DFT results

Within r²SCAN, Ni$_{7}$Sn (Fm$\bar{3}$m, cubic) is found to have a volume per atom of 11.6 A^3/atom.
CrHfO$_{5}$ (P$\bar{1}$, triclinic) was studied in r2SCAN+rVV10, where its volume per atom equals 13.1 A^3/atom.